Computed values

CdLiPS4 in I-4
functional: BEEF-vdW
volume of the unit cell: 339.3 Å³
number of formula units Z: 2
volume per atom: 24.24 Å³

Cs2IrO8Re in I-42m
functional: r2SCAN
volume of the unit cell: 528.5 Å³
number of atoms in the cell: 24
volume per atom: 22.02 Å³

Co4Cu2Nb5Ta in I4/mmm
functional: MACE-MPA-0 (machine-learned potential)
volume of the unit cell: 348.7 Å³
number of formula units Z: 2

Li10Pd3Si2 in Cm
functional: r2SCAN+rVV10
volume of the unit cell: 426.0 Å³
number of atoms in the cell: 30

AlB2-type scandium diboride
functional: r2SCAN
volume of the unit cell: 30.15 Å³
number of formula units Z: 1

CdK2Sn in Cmcm
functional: r2SCAN
volume of the unit cell (Z = 4): 605.3 Å³

Al8BaSr in C2/m
functional: PBE
volume of the unit cell: 461.4 Å³
number of formula units Z: 2

CsF7PbZr in Cmc21
functional: r2SCAN
volume of the unit cell: 756.8 Å³
number of formula units Z: 4
volume per atom: 18.92 Å³

γ-cobalt(II) metavanadate
functional: r2SCAN+U
volume of the unit cell: 298.6 Å³
number of atoms in the cell: 27
volume per atom: 11.06 Å³

Sr7ZrSi6O21 in R-3
functional: r2SCAN
volume of the unit cell (hexagonal axes): 1526 Å³
number of atoms in the cell: 105
volume per atom: 14.53 Å³

ordered Ca0.5Ba0.5H2 in P-6m2
functional: PET-MAD-S 1.6 (machine-learned potential)
volume of the unit cell (6 atoms): 86.66 Å³

La2Sc2SnSi in I4mm
functional: PBE
volume of the unit cell (12 atoms): 333.1 Å³
volume per atom: 27.76 Å³